Computed values

crystal & symmetry & method & result \\
\hline
RbSc(SeO3)2 & P63mc & r2SCAN0 & conventional cell volume 331.6 Å³; number of atoms in the cell 20; volume per atom 16.58 Å³ \\
titanium trisulfide & #11 & r2SCAN+D3 & conventional cell volume 147.3 Å³; number of atoms in the cell 8 \\
Ca$_{3}$GeBr$_{2}$ & #71 & r2SCAN+rVV10 & cell volume 341.6 Å³; number of formula units Z 2; volume per atom 28.47 Å³ \\
Ta$_{2}$As$_{3}$P & #8 & PBE & unit-cell volume 213.7 Å³; number of formula units Z 2; volume per atom 17.81 Å³ \\